compound	space group	functional	remark	ratio of bulk modulus to shear modulus	longitudinal acoustic velocity [km/s]	transverse sound velocity [km/s]	mean sound speed [km/s]	Debye temperature (Θ_D) [K]	amorphous limit of the lattice thermal conductivity [W/(m K)]
Fe2Ir3Zn	P4/mmm	r2SCAN	metallic, and in good metals electrons carry most of the heat	2.33	5.00	2.61	2.92	365	1.0
RhPt3Ge4	Pm, No. 6	r2SCAN	metallic, and in good metals electrons carry most of the heat	2.38	4.55	2.36	2.64	312	0.81
HfZrTi2N4	P2/m, No. 10	r2SCAN	metallic, and in good metals electrons carry most of the heat	1.57	7.85	4.61	5.11	690	2.0
Sr5Pd2Sn	I4/mcm	r2SCAN	metallic, and in good metals electrons carry most of the heat	2.13	3.27	1.76	1.96	181	0.36
CaBiCuS3	P21/m, No. 11	r2SCAN	-	2.29	4.27	2.24	2.51	265	0.61
MgNi2IrB	P4/mmm, No. 123	r2SCAN	metallic, and in good metals electrons carry most of the heat	2.04	5.73	3.12	3.48	452	1.3
CaLaTe2	R-3m, No. 166	r2SCAN+rVV10	metallic, and in good metals electrons carry most of the heat	1.83	3.96	2.23	2.48	231	0.46
Ca4PtAu3	Pmm2	r2SCAN	metallic, and in good metals electrons carry most of the heat	2.39	3.33	1.73	1.93	198	0.45